Crystal, Symmetry, Method, Remark, Result
Sc3NiRh2Sn3, No. 189, r2SCAN, -, Ni–Sn nearest-neighbor distance 2.61 Å; Rh–Sn nearest-neighbor distance 2.77 Å; Sc–Rh nearest-neighbor distance 2.85 Å
KCaAs, No. 129, mBEEF, doubtful, directionally averaged hole effective mass (harmonic mean) 3.018 m_e